DFT results

When Cu13Ga2 in P-1 is calculated with DFT-r2SCAN, the ratio of the DOS at EF to the average DOS on the emptier side is 1.142 and the mean DOS on the emptier side of the Fermi level is 0.25 per eV per atom.